DFT results

| compound | space group | system | functional | ρ_ph(77 K) from Ziman's formula (r2SCAN, with any SOC correction) [μΩ-cm] |
|---|---|---|---|---|
| AlB2-type B2Ta | - | spin-orbit: if heavy | the Boltzmann equation for a metal (r2SCAN, scaled by Ziman's formula, with PBEsol's spin-orbit correction) | 2.01 |
| Hf4N5Sc | I4/m | - | the Boltzmann equation for a metal (r2SCAN, scaled by Ziman's formula, with PBEsol's spin-orbit correction) | 1.64 |
| Ir5La8Ni | I-4 | - | the Boltzmann equation for a metal (r2SCAN, scaled by Ziman's formula, with PBEsol's spin-orbit correction) | 23.07 |